DFT results

formula  symmetry  functional  result
FeRhSbO6  P-31c  r²SCAN+U  C11 347 GPa; C12 168 GPa; C13 131 GPa; C33 221 GPa; C44 97.2 GPa; C15 -12.6 GPa
C12H12BiI3N2  P-1, triclinic  r²SCAN+rVV10  C45 0.6 GPa; C46 2.4 GPa; C56 -0.8 GPa
antiperovskite Mg3BiN  -  r²SCAN  C11 144 GPa; C12 49.2 GPa; C44 73.9 GPa
barium calcium lanthanum telluride BaCaLa2Te4  P2/m, monoclinic  r²SCAN+rVV10  C11 79.1 GPa; C12 24.3 GPa; C13 38.0 GPa; C22 78.9 GPa; C23 37.7 GPa; C33 65.6 GPa
BaMn(PO4)ClF  P2_1/c, monoclinic  r²SCAN+U  C44 65.4 GPa; C55 38.7 GPa; C66 32.9 GPa; C15 1.2 GPa; C25 -13.8 GPa; C35 -22.2 GPa
NaNdP4O12  P21/c  r²SCAN  C11 119 GPa; C12 27.3 GPa; C13 30.8 GPa; C22 100 GPa; C23 12.1 GPa; C33 101 GPa
Ag2Sb2S5  P-1, triclinic  r²SCAN  C11 28.8 GPa; C12 25.8 GPa; C13 20.8 GPa; C22 55.8 GPa; C23 28.7 GPa; C33 76.9 GPa
Ta2GeC  R3m  r²SCAN  C11 336 GPa; C12 149 GPa; C13 187 GPa; C33 344 GPa; C44 182 GPa; C14 -17.1 GPa
Sn2IF3  Cmcm, orthorhombic  r²SCAN  C44 9.8 GPa; C55 13.1 GPa; C66 3.6 GPa
barium zirconium oxide BaZrO3  Imma, orthorhombic  r²SCAN  C44 91.0 GPa; C55 101 GPa; C66 89.0 GPa
Sc3Cu2Au intermetallic  P4/mmm, tetragonal  r²SCAN  C11 146 GPa; C12 77.4 GPa; C13 81.5 GPa; C33 145 GPa; C44 54.0 GPa; C66 54.2 GPa
Sc2Ni3Ga intermetallic  P6_3/mmc, hexagonal  r²SCAN  C11 259 GPa; C12 71.0 GPa; C13 88.4 GPa; C33 261 GPa; C44 43.7 GPa
zinc cobalt fluoride ZnCo3F8  C222, orthorhombic  r²SCAN+U  C11 77.4 GPa; C12 38.4 GPa; C13 49.8 GPa; C22 79.6 GPa; C23 42.0 GPa; C33 128 GPa
ordered Sn0.125Ge0.875  P-43m, cubic  r²SCAN  C11 112 GPa; C12 41.5 GPa; C44 58.8 GPa
ordered Hf0.5Ti0.5Si  Pmn2_1, orthorhombic  r²SCAN  C44 103 GPa; C55 94.9 GPa; C66 153 GPa
ferrielectric CuInP2S6  -  r²SCAN+rVV10  C44 8.9 GPa; C55 8.4 GPa; C66 41.0 GPa; C15 -1.0 GPa; C25 1.6 GPa; C35 -1.1 GPa